Computed values

Formula  Symmetry  Functional  Result
orthorhombic Ni2Ti4As3  Amm2  r²SCAN  product of resistivity and electron mean free path along the least favourable axis 43.4 ×10⁻¹⁶ Ω m²
CoRu4Ir4  I4/mmm  r²SCAN  product of resistivity and electron mean free path along the least favourable axis 7.47 ×10⁻¹⁶ Ω m²; transport spin polarization -31 %
monoclinic Ga4Pt2La3  C2/m  r²SCAN  product of resistivity and electron mean free path along the least favourable axis 37.0 ×10⁻¹⁶ Ω m²
orthorhombic Rh2NiTi2  Cmc2_1  r²SCAN  product of resistivity and electron mean free path along the least favourable axis 34.2 ×10⁻¹⁶ Ω m²
trigonal Sn2Nb3HfC2  P3m1  r²SCAN  product of resistivity and electron mean free path along the least favourable axis 31.3 ×10⁻¹⁶ Ω m²
Y3Zn2Al3  Cmcm  r²SCAN  product of resistivity and electron mean free path along the least favourable axis 39.5 ×10⁻¹⁶ Ω m²; transport spin polarization 3 %
tetragonal Ga6Tb  P4/nbm  r²SCAN  product of resistivity and electron mean free path along the least favourable axis 59.4 ×10⁻¹⁶ Ω m²
orthorhombic Ir2CoCr  Pmm2  r²SCAN  product of resistivity and electron mean free path along the least favourable axis 11.7 ×10⁻¹⁶ Ω m²; transport spin polarization -16 %
orthorhombic GaZnScSi  Pmmm  r²SCAN  product of resistivity and electron mean free path along the least favourable axis 10.7 ×10⁻¹⁶ Ω m²
Ag3Ga3Sn  P63/mmc  r²SCAN  product of resistivity and electron mean free path along the least favourable axis 14.8 ×10⁻¹⁶ Ω m²
tetragonal Sn3PdLa  I4mm  r²SCAN  product of resistivity and electron mean free path along the least favourable axis 57.3 ×10⁻¹⁶ Ω m²
hexagonal AuPt3CaB  P6/mmm  r²SCAN  product of resistivity and electron mean free path along the least favourable axis 28.2 ×10⁻¹⁶ Ω m²
monoclinic Rh2CaSb2  C2/m  r²SCAN  product of resistivity and electron mean free path along the least favourable axis 28.0 ×10⁻¹⁶ Ω m²
tetragonal AuPt3Sc2Si4  P-4m2  r²SCAN  product of resistivity and electron mean free path along the least favourable axis 20.3 ×10⁻¹⁶ Ω m²
CaRu2B2  C2/c  r²SCAN  product of resistivity and electron mean free path along the least favourable axis 35.8 ×10⁻¹⁶ Ω m²
orthorhombic IrNb14Ti  Cmmm  r²SCAN  product of resistivity and electron mean free path along the least favourable axis 11.8 ×10⁻¹⁶ Ω m²; transport spin polarization 4 %
orthorhombic Sn2Pd2Rh  Cmc2_1  r²SCAN  product of resistivity and electron mean free path along the least favourable axis 36.2 ×10⁻¹⁶ Ω m²
tetragonal AlRh4Mg2Ge  P4/mmm  r²SCAN  product of resistivity and electron mean free path along the least favourable axis 21.5 ×10⁻¹⁶ Ω m²
rhombohedral GaCo8Fe4Ge3  R-3m  r²SCAN  product of resistivity and electron mean free path along the least favourable axis 20.8 ×10⁻¹⁶ Ω m²; transport spin polarization 100 %
hexagonal Hf4C2AsTe  P-6m2  r²SCAN  product of resistivity and electron mean free path along the least favourable axis 49.8 ×10⁻¹⁶ Ω m²
HfMnIr2  Pmmm  r²SCAN  product of resistivity and electron mean free path along the least favourable axis 29.6 ×10⁻¹⁶ Ω m²
Sr2IrIn6  P-3m1  r²SCAN  product of resistivity and electron mean free path along the least favourable axis 24.2 ×10⁻¹⁶ Ω m²
trigonal GaMnCrC  P-3m1  r²SCAN  product of resistivity and electron mean free path along the least favourable axis 52.6 ×10⁻¹⁶ Ω m²
tetragonal AuPd4Ca2Sb3  P-4m2  r²SCAN  product of resistivity and electron mean free path along the least favourable axis 23.3 ×10⁻¹⁶ Ω m²